r2SCAN+rVV10 predicts that Fm-3m Pd(100) on P42/n Zr3Ge(100) has a work of interfacial separation of 4.69 J m⁻², a minimum atom–atom distance between film and substrate of 2.44 Å and a CPD of 1.73 eV.